Ca3CdO2S2 (Pmm2)
functional: r²SCAN
cell volume: 149.9 Å³
number of formula units Z: 1